## Al4Au3Cu7 in C2/m, no. 12
r2SCAN results
calculated band-gap energy: 0.0 eV

## Sn3Co8Ti9C6 in P4/mmm, no. 123
r2SCAN results
ρ: 7.07 g/cc
decomposition energy (negative if stable): 38 meV atom⁻¹
cohesive energy per atom: 5.80 eV/atom
DOS at E_F: 0.22 per eV per atom